Simulation summary

| compound | symmetry | case | method | μ_h (best axis, full matrix elements) [cm²/(V s)] | ab-plane hole mobility μ_h for tetragonal, trigonal or hexagonal symmetry [cm²/(V s)] | μ_h along c (tetragonal, trigonal or hexagonal) [cm²/(V s)] | product of the hole mobility and the 3/2 power of the relative DOS effective mass [cm²/(V s)] | hole momentum relaxation time [fs] | thermopower magnitude at a hole density of 10¹⁸ cm⁻³ from the same model [μV K⁻¹] |
|---|---|---|---|---|---|---|---|---|---|
| Hg2GeSe4 | I-4 | carriers: holes | PBEsol, with HSE06's band energies | 71 | 71 | 55 | 28 | 26 | 450 |